Calculated properties

| Crystal | Symmetry | System | Method | Walk-off angle along the optimal phase-matching direction at 1064 nm [deg] | Refractive-index anisotropy at 1064 nm | Minimum phase-matchable second-harmonic wavelength λ_SH [nm] |
|---|---|---|---|---|---|---|
| Pb2(CO3)F2 | Cm | wavelength: 1064 | crystal optics for second-harmonic generation (r2SCAN+rVV10's bands, shifted to HSE06's gap) | 2.3 | 0.116 | 287 |